At the hybrid DFT (HSE06) level, LiTlUBr6 (P-31c) shows a theoretical smallest valence-to-conduction band separation at the same k-point of 2.89 eV.

At the hybrid DFT (HSE06) level, KTaWO6 (Cc) shows a theoretical smallest valence-to-conduction band separation at the same k-point of 3.75 eV, a theoretical fundamental gap including spin–orbit effects of 3.67 eV, a ρ of 6.30 g cm⁻³ and a decomposition energy (negative if stable) of 51 meV per atom.

According to DFT (r2SCAN), cadmium germanium nitride (I-42d) has a theoretical smallest valence-to-conduction band separation at the same k-point of 1.23 eV.

According to r2SCAN+U+rVV10, K2MnSnCl6 (P-1) has a theoretical smallest valence-to-conduction band separation at the same k-point of 3.26 eV and a theoretical fundamental gap including spin–orbit effects of 3.12 eV.

According to hybrid DFT (HSE06), NaLi3Ru2O6 (C2/m) has a theoretical smallest valence-to-conduction band separation at the same k-point of 1.36 eV.

According to hybrid DFT (HSE06), Co(OH)F (R3m) has a theoretical smallest valence-to-conduction band separation at the same k-point of 4.68 eV.

At the hybrid DFT (HSE06) level, KBiO2 (C2/c) shows a theoretical smallest valence-to-conduction band separation at the same k-point of 2.72 eV, a theoretical fundamental gap including spin–orbit effects of 2.69 eV and a theoretical minimum vertical band gap in the presence of SOC of 2.69 eV.

According to hybrid DFT (HSE06), C13H11NO (P-1) has a theoretical smallest valence-to-conduction band separation at the same k-point of 4.20 eV and a theoretical fundamental gap including spin–orbit effects of 4.08 eV.